First-principles data

DFT-LDA run on Zr-Ag-Al compound ZrAgAl2 in P4/mmm finished: lowest zone-center optical phonon frequency (negative if imaginary) = 110.0 1/cm